Simulation summary

Hf₂ZrNi₄Ge₄ (space group Immm)
functional: r2SCAN meta-GGA
hafnium 5d density of states at the Fermi energy per eV per hafnium atom: 0.27
zirconium 4d density of states at the Fermi energy per eV per zirconium atom: 0.24
nickel 3d density of states at the Fermi energy per eV per nickel atom: 0.36
germanium 4s density of states at the Fermi energy per eV per germanium atom: 0.013
germanium 4p density of states at the Fermi energy per eV per germanium atom: 0.14